Simulation summary

r2SCAN+rVV10 gives Ba4GeI4 (space group C2/m) an average Ba Bader charge of 1.34 e, an average Ge Bader charge of -2.16 e and an average I Bader charge of -0.80 e.

r2SCAN meta-GGA predicts that Pd4AlSi (space group Pnma, no. 62) has an average Pd Bader charge of -0.72 e, an average Al Bader charge of 1.89 e and an average Si Bader charge of 0.98 e.

r2SCAN+rVV10 predicts that C30H30N2O16Y2 (space group P-1, no. 2) has an average N Bader charge of -1.31 e, an average H Bader charge of 0.15 e, an average Y Bader charge of 2.34 e, an average C Bader charge of 0.46 e and an average O Bader charge of -1.28 e.

r2SCAN meta-GGA predicts that FeNi5Pd2 (space group I4/mmm, no. 139) has an average Fe Bader charge of 0.53 e, an average Ni Bader charge of -0.01 e and an average Pd Bader charge of -0.25 e.

r2SCAN meta-GGA gives Mg8In (space group I4/mmm, no. 139) an average Mg Bader charge of 0.41 e and an average In Bader charge of -3.28 e.

r2SCAN+rVV10 gives CaTeO3·H2O (space group P21/c) an average Ca Bader charge of 1.65 e, an average H Bader charge of 0.63 e, an average Te Bader charge of 2.30 e and an average O Bader charge of -1.30 e.

r2SCAN meta-GGA predicts that Nb5Ru4Si4 (space group I4/m, no. 87) has an average Nb Bader charge of 0.98 e, an average Ru Bader charge of -0.63 e and an average Si Bader charge of -0.59 e.

r2SCAN meta-GGA gives Ag2Au3F6 (space group R-3c, no. 167) an average Ag Bader charge of 0.88 e, an average Au Bader charge of 0.67 e and an average F Bader charge of -0.63 e.

r2SCAN meta-GGA predicts that LaGd2Mg3Ir3 (space group Amm2, no. 38) has an average La Bader charge of 1.31 e, an average Gd Bader charge of 1.45 e, an average Mg Bader charge of 1.46 e and an average Ir Bader charge of -2.86 e.

r2SCAN+rVV10 gives C6H8Cl4N4Pt (space group C2/c) an average Pt Bader charge of 1.23 e, an average C Bader charge of 0.64 e, an average N Bader charge of -1.29 e, an average H Bader charge of 0.25 e and an average Cl Bader charge of -0.47 e.

r2SCAN+U gives FeUO4 (space group Pca2_1, no. 29) an average Fe Bader charge of 1.54 e, an average U Bader charge of 3.05 e and an average O Bader charge of -1.15 e.

r2SCAN meta-GGA predicts that BaPbBr2F2 (space group P4mm, no. 99) has an average Ba Bader charge of 1.64 e, an average Pb Bader charge of 1.47 e, an average Br Bader charge of -0.72 e and an average F Bader charge of -0.83 e.

r2SCAN meta-GGA predicts that MnNi4Ge (space group C2/m, no. 12) has an average Mn Bader charge of 0.68 e, an average Ni Bader charge of -0.17 e and an average Ge Bader charge of 0.01 e.

r2SCAN meta-GGA gives Pt2Cu3Ga (space group Pmm2, no. 25) an average Pt Bader charge of -0.65 e, an average Cu Bader charge of 0.22 e and an average Ga Bader charge of 0.64 e.

r2SCAN+rVV10 gives C4H14N3O12S2Tb (space group P-1, no. 2) an average N Bader charge of 0.89 e, an average H Bader charge of 0.18 e, an average Tb Bader charge of 2.29 e, an average C Bader charge of -0.20 e, an average O Bader charge of -0.76 e and an average S Bader charge of 1.25 e.

r2SCAN meta-GGA gives Ba3Sr2Ag3 (space group Cmcm, no. 63) an average Ba Bader charge of 0.91 e, an average Sr Bader charge of 1.02 e and an average Ag Bader charge of -1.59 e.

r2SCAN meta-GGA predicts that Sc4Hf3ZrN8 (space group R-3m, no. 166) has an average Sc Bader charge of 1.78 e, an average Hf Bader charge of 2.16 e, an average Zr Bader charge of 2.06 e and an average N Bader charge of -1.96 e.

r2SCAN meta-GGA predicts that ScZrFeSi2 (space group C2/m, no. 12) has an average Sc Bader charge of 1.50 e, an average Zr Bader charge of 1.46 e, an average Fe Bader charge of -0.52 e and an average Si Bader charge of -1.22 e.

r2SCAN meta-GGA predicts that InNb6Te3Se5 (space group P-6, no. 174) has an average In Bader charge of 0.60 e, an average Nb Bader charge of 1.12 e, an average Te Bader charge of -0.73 e and an average Se Bader charge of -1.02 e.

r2SCAN meta-GGA predicts that NaPtRhO4 (space group Imma, no. 74) has an average Na Bader charge of 0.88 e, an average Pt Bader charge of 1.54 e, an average Rh Bader charge of 1.36 e and an average O Bader charge of -0.95 e.

r2SCAN meta-GGA gives SrNi2P4 (space group Fddd, no. 70) an average Sr Bader charge of 1.46 e, an average Ni Bader charge of 0.05 e and an average P Bader charge of -0.39 e.

r2SCAN meta-GGA gives Sc3MgGa2 (space group P4/mmm, no. 123) an average Sc Bader charge of 1.26 e and an average Ga Bader charge of -1.72 e.

r2SCAN meta-GGA gives Mg2NiIn (space group P6_3/mmc, no. 194) an average Mg Bader charge of 1.46 e, an average Ni Bader charge of -2.18 e and an average In Bader charge of -0.73 e.

r2SCAN meta-GGA predicts that Y5MgAg4 (space group P4/mmm) has an average Y Bader charge of 1.48 e, an average Mg Bader charge of -0.73 e and an average Ag Bader charge of -1.67 e.